Q: What does r²SCAN give for KLiS (space group P4/nmm)?
A: The unit-cell volume (6 atoms) is 129.2 Å³.

Task: estimate the GGA-PBE result for TlKTe2 (space group No. 140).
Answer: volume of the unit cell (16 atoms) 589.0 Å³

Q: What does r²SCAN+rVV10 give for Hg3Te2S (space group No. 156)?
A: The volume of the unit cell is 189.8 Å³ and the number of formula units Z is 1.

Q: What does r²SCAN give for Ba2K2SCl4 (space group No. 12)?
A: The cell volume (Z = 2) is 661.5 Å³.

Q: What does HSE give for LuHf4O3 (space group R-3m)?
A: The unit cell volume (hexagonal axes, 24 atoms) is 353.5 Å³ and the volume per atom is 14.73 Å³.

Q: What does HSE give for Na2YBiTe4 (space group P2/m)?
A: The unit cell volume is 257.9 Å³ and the number of atoms in the cell is 8.

Task: estimate the MACE-MPA-0 (machine-learned potential) result for PdNi8CuSn2 (space group P3m1).
Answer: cell volume 154.0 Å³ and number of atoms in the cell 12

Q: What does GGA-PBEsol give for Tl4Sc2InLuSe8 (space group No. 12)?
A: The unit-cell volume (32 atoms) is 828.5 Å³ and the volume per atom is 25.89 Å³.